Calculated properties

[LDA] orthorhombic YNiAl2 in Cmcm, #63 (remark: doubtful: it includes the strain energy of another functional's geometry): formation enthalpy = -0.67 eV/atom
[r2SCAN] orthorhombic BaCu2Si in Cmcm, #63: formation enthalpy = -0.24 eV/atom
[r2SCAN] tetragonal NiPd3Zn12 in P4/mmm, #123: formation enthalpy = -0.30 eV/atom
[HSE06] tetragonal Ti5Pt3 in P-4m2, #115 (remark: doubtful: it includes the strain energy of another functional's geometry): formation enthalpy = -0.91 eV/atom
[PET-OMat-S (machine-learned potential)] tetragonal CdPb4Se5 in I4/mmm, #139: formation enthalpy = -0.53 eV/atom
[LAK] millerite (NiS): formation enthalpy = -0.48 eV/atom [experimental value: formation enthalpy -82 kJ/mol (millerite, 298.15 K)]
[r2SCAN] rhombohedral Y3Cu2Al7 in R-3m, #166: formation enthalpy = -0.54 eV/atom
[r2SCAN] triclinic Ga27As26N in P1, #1: formation enthalpy = -0.43 eV/atom
[mBEEF] orthorhombic FrLi2P in Pmmn, #59: formation enthalpy = -0.64 eV/atom
[BEEF-vdW] trigonal Ti3MoPd2 in P-3m1, #164 (remark: doubtful: it includes the strain energy of another functional's geometry): formation enthalpy = -0.36 eV/atom
[LDA] monoclinic Mg4O3F2 in C2/m, #12 (remark: doubtful: it includes the strain energy of another functional's geometry): formation enthalpy = -3.28 eV/atom
[r2SCAN] ScPt2Al in Fm-3m: formation enthalpy = -1.18 eV/atom
[r2SCAN] orthorhombic ordered Sc0.75In0.25N in Pmmm, #47: formation enthalpy = -1.62 eV/atom
[r2SCAN] orthorhombic Sr4In5Sn6 in Cmc21, #36: formation enthalpy = -0.48 eV/atom
[r2SCAN] orthorhombic LaAg in Pnma, #62: formation enthalpy = -0.27 eV/atom
[PET-OMAD-S (machine-learned potential)] cubic Ti3MgC in Pm-3m, #221: formation enthalpy = -0.39 eV/atom